Computed values

Q: What does DFT (r2SCAN) give for orthorhombic AsHgK2SbSr (Pmc21, #26)?
A: The theoretical density is 4.81 g cm⁻³, the decomposition energy (negative if stable) is 34 meV per atom and the E_coh is 2.31 eV atom⁻¹.

Q: What does r2SCAN+U give for orthorhombic F2O4V3 (Pmn21, #31)?
A: The largest site-resolved magnetic moment is 1.49 μB, the magnetization is 0.61 T and the energy by which FM order is favored over the best competing order is 13 meV per magnetic atom.

Q: What does r2SCAN+rVV10 with HSE06 band edges give for a substitutional F impurity at the O site (F_O) in anti-CdCl2-type caesium oxide (in the growth environment that most promotes this defect)?
A: The formation energy (charge +1, Fermi level at VBM) is -1.68 eV and the formation energy (charge 0, Fermi level at VBM) is 0.53 eV.

Task: estimate the hybrid DFT (HSE06) result for the (11-20) surface of In3Al2PSb4 (R3m) (4.4 Å film).
Answer: calculated lowest direct bandgap 2.108 eV

Task: estimate the r2SCAN and r2SCAN+rVV10 result for trigonal S4Se2W3 (P3m1, #156).
Answer: largest component of the Pockels tensor 0.65 pm/V, (n³r)_max 7.98 pm/V and maximum electro-optic figure of merit n³r/ε (ε along the field) 1.46 pm/V

Q: What does DFT (PBEsol) give for ZnInPS (R3m) (remark: without LO-TO splitting)?
A: The highest phonon wavenumber at q = 0 (without LO–TO splitting) is 342 cm-1.

Q: What does r2SCAN+rVV10 give for non-crystalline Ta0.78Y0.22O2.28 (remark: a learned potential made the glass)?
A: The optical dielectric constant is 4.38 and the static permittivity ε_s is 20.5.

Task: estimate the DFT (r2SCAN) result for Sc 2p in orthorhombic yttrium scandate (Imma, #74) (reference: scandium, in space group 194).
Answer: binding energy E_B (E_VBM = 0) 398.40 eV, XPS chemical shift 0.10 eV, initial-state CLS -2.62 eV and relaxation contribution to the binding energy shift 2.72 eV

Q: What does hybrid DFT (HSE06) give for a S–Zn defect pair (S_O–Zn_Ga) in monoclinic gallium(III) oxide?
A: The association energy for Fermi energy at mid-gap (positive if bound) is 0.26 eV, the association energy for Fermi energy at the conduction band edge (positive if bound) is 0.26 eV and the association energy for neutral pair from neutral constituents (positive if bound) is 0.98 eV.

Q: What does DFT (r2SCAN) give for scheelite-type BiF4Li?
A: The strongest infrared line wavenumber is 194 cm-1, the intensity of the strongest IR band is 735 km/mol, the total infrared intensity is 2260 km/mol and the max. polar LO freq. is 551 cm-1.

Task: estimate the GFN1-xTB (tight binding) result for GaAl4NAs4 (Imm2) (at 6 GPa).
Answer: lowest optical-branch frequency at the BZ center (negative for an imaginary mode) -32.76 cm-1

Task: estimate the DFT (r2SCAN) result for AuSn2As (R-3m).
Answer: number of 4s electrons per arsenic atom in filled states 1.7, band center ε_4s − E_F of occupied As states -10.76 eV, number of 4p electrons per arsenic atom in filled states 3.5 and band center ε_4p − E_F of occupied As states -3.22 eV

Task: estimate the DFT (r2SCAN) result for tetragonal CuPt6Sb (P4/mmm, #123).
Answer: DOS at the Fermi level (SOC included) 0.73 per eV per atom

Task: estimate the DD-r2SCANH with spin-orbit coupling result for Cd2GeSiAs4 (I-4).
Answer: smallest vertical gap relative to the band gap E_g, both from DD-r2SCANH 0.00 eV

Q: What does DFT (r2SCAN) give for a substitutional Ga impurity at the Mg site (Ga_Mg) in rock salt magnesium oxide?
A: The metastable charge-state transition level (0/+1) referenced to the VBM is 5.10 eV and the metastable charge-state transition level (-1/0) referenced to the VBM is 4.72 eV.

Task: estimate the DFT (PBEsol) result for CdTe (R3m).
Answer: lowest optical-branch frequency at the BZ center (negative for an imaginary mode) 23.75 cm-1

Q: What does r2SCAN with HSE06 band edges give for interstitial P in InAl2P3 (Cc) (remark: further charges may be stable)?
A: The charge-state transition level (+1/+3) referenced to the VBM is 0.04 eV, the charge-state transition level (+1/+3) under the CBM is 2.28 eV, the charge-state transition level (0/+1) referenced to the VBM is 1.09 eV, the charge-state transition level (0/+1) under the CBM is 1.23 eV, the charge-state transition level (-1/0) referenced to the VBM is 1.29 eV and the charge-state transition level (-1/0) under the CBM is 1.03 eV.

Task: estimate the DFT (r2SCAN) result for Re on W's site next to a vacancy of W in 2H-WSe2 (P63/mmc) (remark: at or just beyond a band edge in HSE06).
Answer: charge-state transition level (0/+1) referenced to the VBM -0.19 eV and charge-state transition level (-3/-2) referenced to the VBM 1.26 eV

Task: estimate the PET-OMat-S (machine-learned potential) result for tetragonal Hg3STe2 (I-4m2, #119).
Answer: E_form -0.1 eV atom⁻¹

Task: estimate the r2SCAN+rVV10 result for Ba6PdSe5 (C2/m) (at 600 K).
Answer: 50% thermal conductivity accumulation frequency at 100 nm grain size 48 cm-1 and 90% thermal conductivity accumulation frequency at 100 nm grain size 92 cm-1

Task: estimate the DFT (r2SCAN) result for ScRhCuZn (I-4m2).
Answer: shortest Rh–Zn distance 2.71 Å, shortest Sc–Cu distance 2.71 Å and shortest Sc–Rh distance 2.71 Å

Q: What does DFT (r2SCAN) give for orthorhombic Ba4Cu6La2O13 (Fmmm, #69)?
A: The bulk/shear modulus ratio is 2.19, the speed of longitudinal sound waves is 5.21 km/s, the S-wave velocity V_S is 2.78 km/s, the average acoustic velocity is 3.10 km/s, the Debye characteristic temperature is 378 K and the minimal lattice thermal conductivity (k_min) is 1.0 W m-1 K-1.

Q: What does DFT (r2SCAN) give for monoclinic Ca2Ga2Ir (C2/m, #12)?
A: The hyperbolic window width is 0.00 eV and the mean ε2 over 800–2500 nm (interband only, no Drude term) is 30.

Q: What does DFT (r2SCAN) give for a substitutional Ca impurity at the Mg site (Ca_Mg) in cubic InIr2Mg (Fm-3m, #225) (1/8 substitution)?
A: The substitutional energy is 0.8 eV.

Task: estimate the DFT (r2SCAN) result for C15 TiFe2 (Fd-3m).
Answer: DOS(E_F) 0.70 per eV per atom

Q: What does r2SCAN shifted to the HSE06 gap give for triclinic Ag2AsCuO4 (P1, #1)?
A: The long-wavelength refractive index is 2.32, the optical dielectric constant is 5.40, the real part of the complex refractive index at 589 nm is 2.44, the long-wavelength refractive-index anisotropy is 0.147, the birefringence value (Δn) at λ = 589 nm is 0.376 and the direct optical absorption onset E_onset at 1 μm⁻¹ is 1.69 eV.

Task: estimate the DFT (r2SCAN) result for monoclinic ordered In0.125Ga0.875N (Cm, #8) (remark: signs depend on the cell's orientation).
Answer: linear electro-optic coefficient r23 0.11 pm/V, linear electro-optic coefficient r33 -0.10 pm/V, linear electro-optic coefficient r13 0.03 pm/V and linear electro-optic coefficient r51 0.01 pm/V

Task: estimate the r2SCAN+rVV10 with HSE06 band edges result for Fd-3m PrMg2(110) on R-3c AlF3(11-20) (remark: this method failed a lab check: a barrier's change between two metals on one substrate; 4f levels left out).
Answer: Φ_Bn 2.08 eV and Φ_Bp 8.67 eV

Q: What does hybrid DFT (HSE06) give for monoclinic Ba2CoMg4Pt (Pm, #6) (remark: doubtful: it includes the strain energy of another functional's geometry)?
A: The E_form is -0.3 eV atom⁻¹.

Task: estimate the DFT (r2SCAN) result for orthorhombic Al9Au2Ca3 (Immm, #71).
Answer: plasma frequency ω_p 4.26 eV, r.m.s. Fermi speed 6.59 ×10⁵ m/s, ρ·λ 18.8 ×10⁻¹⁶ Ω m², smallest intraband plasma frequency 3.52 eV, largest principal value of ω_p 4.75 eV and product of resistivity and electron mean free path along the most favourable axis 15.4 ×10⁻¹⁶ Ω m²

Task: estimate the DFT (r2SCAN) result for tetragonal Ru3YbZr2 (P4/mmm, #123).
Answer: shortest Zr–Ru distance 2.76 Å and shortest Yb–Ru distance 2.94 Å

Task: estimate the DFT (r2SCAN) result for rhombohedral Ba3O9W2 (R-3c, #167).
Answer: E_form -2.9 eV atom⁻¹